Calculated properties

Q: What does r2SCAN+rVV10 give for glassy GeSbTe (atomic ratio Ge:Sb:Te = 17:11:72) (remark: a learned potential made the glass)?
A: The constant-volume specific heat (harmonic approximation, 500 K) is 0.210 J/g·K and the constant-volume specific heat (harmonic approximation, 600 K) is 0.211 J/g·K.

Task: estimate the Stillinger-Weber (force field) result for Cd8S5Te3 (P3m1).
Answer: cell volume per atom 28 A^3/atom

Task: estimate the PET-OMat-S (machine-learned potential) result for CdTlSbTe (R3m).
Answer: wavenumber of the lowest-lying optical phonon at the Brillouin zone centre (negative if imaginary) 20.99 1/cm

Task: estimate the r2SCAN meta-GGA result for Sr3Pb2Ti6SnO18 (Cm).
Answer: formation energy from the elements -3.0 eV per atom